{"formula": "Ti3SIBr6", "sg": "P3m1", "xc": "r²SCAN+U+rVV10 shifted to the HSE06 gap", "calculated absorption onset relative to the band gap [eV]": 0.26, "direct absorption edge (α = 10 μm⁻¹) [eV]": 3.55, "absorption coefficient at 589 nm from direct transitions [per μm]": 0.00, "η_max of an ideal 0.5 μm thick solar cell (direct transitions only) [%]": 15.8}
{"formula": "Ag4Au8Ga", "sg": "Pmm2", "xc": "r²SCAN", "(ρλ)_max (worst transport axis) [×10⁻¹⁶ Ω m²]": 20.2}
{"formula": "Zn4CsAs3", "sg": "P4/mmm", "xc": "r²SCAN", "rms vibrational amplitude of cesium along a single axis at T = 298 K [angstrom]": 0.149, "rms vibrational amplitude of zinc along a single axis at T = 298 K [angstrom]": 0.131, "rms vibrational amplitude of arsenic along a single axis at T = 298 K [angstrom]": 0.115}
{"formula": "PtSrP2", "sg": "Cmcm", "xc": "r²SCAN", "ε″ (interband, 3 eV)": 10, "ε″ (interband, 5 eV)": 7.8}
{"formula": "MoDySr2O6", "sg": "P2_1/c", "xc": "HSE06", "remark": "4f moments left out; the magnetic order is undecided", "maximum magnetic moment on an individual atom [μB]": 0.51, "saturation magnetisation μ_0M_s [T]": 0.08, "magnetic energy difference ΔE = E_other − EFM (lowest-energy other order) [meV per magnetic atom]": 0.0}
{"formula": "SrIr2P2", "sg": "P3221", "case": "(0001) surface, ending in Ir over P, from the bulk band edges", "xc": "r²SCAN", "surface electron affinity χ [eV]": 3.9}
{"formula": "MoW4Nb", "sg": "P3m1", "case": "(11-20) surface plane, 9.0 Å slab", "xc": "r²SCAN", "average nearest-neighbor distance [angstrom]": 2.680, "distance between the top and bottom atomic planes of the slab [angstrom]": 6.880, "minimum interatomic distance [angstrom]": 2.661}
{"formula": "In3AsS3", "sg": "Cm", "xc": "r²SCAN+rVV10", "crystal density [g/cc]": 4.47, "energy above the convex hull of competing phases [meV/atom]": 73, "cohesive energy (E_coh) [eV per atom]": 3.47}
{"formula": "CuLa3S5", "sg": "P6_3cm", "xc": "HSE06", "calculated direct band gap [eV]": 2.59, "calculated SOC-corrected band gap [eV]": 2.46}
{"formula": "ZnAgZr4", "sg": "P4/mmm", "xc": "r²SCAN", "volume per atom [Å³ per atom]": 21}
{"formula": "IrEuCa2O6", "sg": "R-3", "xc": "r²SCAN", "O 2p PDOS per atom integrated over occupied states": 5.0, "occupied O 2p band centre relative to EF [eV]": -3.54}
{"formula": "Sn3Pt2MgCa2", "sg": "Cm", "xc": "r²SCAN", "ε″ (interband, 3 eV)": 13, "ε″ (interband, 5 eV)": 6.5}
{"formula": "MnZr", "sg": "Fd-3m", "xc": "r²SCAN", "formation enthalpy [eV per atom]": -0.1}
{"formula": "CaNi2TeO6", "sg": "R3", "xc": "r²SCAN+U", "energy above the convex hull [meV/atom]": 18, "crystal density [g/cc]": 5.52, "SOC-corrected formation energy [eV per atom]": -1.728}
{"formula": "NiMn2O4", "sg": "Fdd2", "measured": "NiMn2O4 (spinel, Fd-3m): saturation moment per atom = 0.25 μB", "xc": "r²SCAN+U", "net magnetization [μ_B/atom]": 0.0}
{"formula": "SrLiN", "sg": "P4_2/mmc", "xc": "r²SCAN+rVV10", "crystal density [g/cc]": 3.37, "energy above the convex hull of competing phases [meV/atom]": -16, "cohesive energy (E_coh) [eV per atom]": 3.43}